Computed values

| formula | space group | method | magnetic moment [μB per formula unit] |
|---|---|---|---|
| Cl1 Cr3 I6 Te1 | P3m1 | r2SCAN+U+rVV10 | 0.00 |
| BaRuH8 | P4/nnc | r2SCAN | 0.00 |